Computed values

Compound	Space group	Functional	Result
cubic aluminum nitride	F-43m, cubic	PBEsol, with HSE06's band energies	percentage of n-type resistivity due to acoustic-phonon scattering, rounded to the nearest 5% 65 %; electron transport relaxation time τe 120 fs; mobility of electrons along the most favourable axis, calculated with full matrix elements 590 cm²/Vs; magnitude of the thermoelectric power α for electron doping of 10¹⁸ cm⁻³ within that model 430 μV/K; electron density-of-states effective mass (HSE06) 0.77 m_e; percentage of hole resistivity due to acoustic phonon scattering (rounded to the nearest 5%) 80 %
yttrium(III) telluride (Y2Te3)	Immm, orthorhombic	PBEsol, with HSE06's band energies	percentage of n-type resistivity due to acoustic-phonon scattering, rounded to the nearest 5% 5 %; electron transport relaxation time τe 25 fs; mobility of electrons along the most favourable axis, calculated with full matrix elements 210 cm²/Vs; magnitude of the thermoelectric power α for electron doping of 10¹⁸ cm⁻³ within that model 370 μV/K; electron density-of-states effective mass (HSE06) 0.42 m_e; weighted electron mobility μ(m*_DOS/me)^(3/2) 39 cm²/Vs